Computed values

Mg2Zr4CN (space group P-3m1) / PET-OMAD-S (machine-learned potential) / unit cell volume (Z = 1) 143.8 Å³ / volume per atom 17.97 Å³
orthorhombic Cu$_2$CoCa$_2$O$_5$ (space group #65) / r2SCAN meta-GGA / unit cell volume 236.4 Å³ / number of atoms in the cell 20 / volume per atom 11.82 Å³
monoclinic RbCaC$_2$O$_6$ (space group #15) / r2SCAN meta-GGA / conventional cell volume 576.8 Å³ / number of atoms in the cell 40
cubic RhGe$_2$ (space group #225) / OFR2 / cell volume 202.2 Å³ / number of atoms in the cell 12